{"formula": "TaBSe", "sg": "R-3m", "xc": "r2SCAN+rVV10", "interlayer slip barrier per unit area [meV Å⁻²]": 2.69, "sliding energy barrier (higher value if there are two interlayer gaps) [meV Å⁻²]": 2.69}
{"formula": "FeTaTe3", "sg": "P2_1/m", "xc": "r2SCAN+rVV10", "interlayer slip barrier per unit area [meV Å⁻²]": 4.29}
{"formula": "GaAlS3", "sg": "P31c", "xc": "r2SCAN+rVV10", "interlayer slip barrier per unit area [meV Å⁻²]": 0.26}
{"formula": "chromium germanium tritelluride", "sg": "R-3", "xc": "rev-vdW-DF2", "interlayer slip barrier per unit area [meV Å⁻²]": 2.18, "sliding energy barrier (higher value if there are two interlayer gaps) [meV Å⁻²]": 2.18}
{"formula": "CrSe2", "sg": "P-3m1", "xc": "r2SCAN+rVV10", "interlayer slip barrier per unit area [meV Å⁻²]": 5.63, "sliding energy barrier (higher value if there are two interlayer gaps) [meV Å⁻²]": 5.63}